Formula; Space group; Functional; Remark; Result
Mn3Sn2; R-3m; DFT (r2SCAN); "not the ground state; doubtful"; volume of the unit cell (hexagonal axes, Z = 6) 573.0 Å³
CH4N2S; Pmc21; MACE-MPA-0+D3(BJ) (machine-learned potential); -; "cell volume V (Z = 4) 342.8 Å³; volume per atom 10.71 Å³"
GaMnPd2; Fm-3m; hybrid DFT (HSE06); -; "unit cell volume 239.0 Å³; number of formula units Z 4"
Ti3MnPt12; Im-3m; DFT (r2SCAN); -; conventional cell volume (32 atoms) 480.9 Å³